DFT results

| Compound | Symmetry | Theory | Formation energy per atom including spin-orbit coupling [eV/atom] | Fermi-level density of states g(EF) in the presence of SOC [per eV per atom] |
|---|---|---|---|---|
| CmIn | No. 123 | r²SCAN | -0.519 | 0.65 |